DFT results

Compound & Functional & Remark & Vibrational entropy at 300 K [k_B per atom] & Zero-point energy [meV/atom] \\
\hline
non-crystalline (In$_2$O$_3$)$_{0.283}$(SnO$_2$)$_{0.551}$(Ga$_2$O$_3$)$_{0.167}$ & r2SCAN+rVV10 & a learned potential made the glass & 2.48 & 66.2 \\
non-crystalline Ge$_{11}$Te$_{23}$Se$_{66}$ & r2SCAN+rVV10 & a learned potential made the glass & 5.39 & 23.6 \\
non-crystalline Hf$_{0.48}$Y$_{0.2}$Al$_{0.17}$La$_{0.15}$O$_{0.696}$N$_{0.696}$ & r2SCAN+rVV10 & a learned potential made the glass & 2.54 & 66.6 \\
non-crystalline Si$_{35}$B$_{11}$C$_{46}$N$_8$ (at.%, 2.866 g/cm3) & r2SCAN+rVV10 & a learned potential made the glass & 1.088 & 114 \\
non-crystalline (SnO$_2$)$_{0.65}$(GeO$_2$)$_{0.22}$(ZnO)$_{0.13}$ & r2SCAN+rVV10 & a learned potential made the glass & 2.37 & 70.2 \\
a-Co$_{80}$B$_{20}$ (at.%) & r2SCAN & a learned potential made the glass & 3.04 & 48.4 \\
non-crystalline W$_{70}$N$_{30}$ (at.%) & r2SCAN & a learned potential made the glass & 3.49 & 48.0 \\
non-crystalline (Nb$_2$O$_5$)$_{0.527}$(TiO$_2$)$_{0.473}$ & r2SCAN+rVV10 & a learned potential made the glass & 2.26 & 72.4 \\
non-crystalline Ge$_{16}$Te$_{22}$Se$_{62}$ & r2SCAN+rVV10 & a learned potential made the glass & 5.26 & 24.7 \\
amorphous In69Zn31 oxide & r2SCAN+rVV10 & a learned potential made the glass & 2.75 & 58.5 \\
amorphous Ge26Sb17Se57 & r2SCAN+rVV10 & a learned potential made the glass & 5.06 & 25.0 \\
non-crystalline P$_8$Se$_{92}$ & r2SCAN+rVV10 & a learned potential made the glass & 5.22 & 26.5 \\